Calculated properties

Within r²SCAN+rVV10, ZnIn₂TeS₃ in P2/m (300 K) is found to have a lattice contribution to the thermal conductivity along a within one grain of size 100 nm of 2.9 W m⁻¹ K⁻¹, a lattice thermal conductivity along the b axis within a single 100 nm grain of 3.8 W m⁻¹ K⁻¹ and a lattice thermal conductivity along the c axis within a single 100 nm grain of 0.70 W m⁻¹ K⁻¹.

FeAl₂TeO₈ in Cmmm (600 K) was studied in r²SCAN+U, where its lattice contribution to the thermal conductivity along a within one grain of size 100 nm equals 12 W m⁻¹ K⁻¹, its lattice thermal conductivity along the b axis within a single 100 nm grain equals 6.8 W m⁻¹ K⁻¹ and its lattice thermal conductivity along the c axis within a single 100 nm grain equals 15 W m⁻¹ K⁻¹.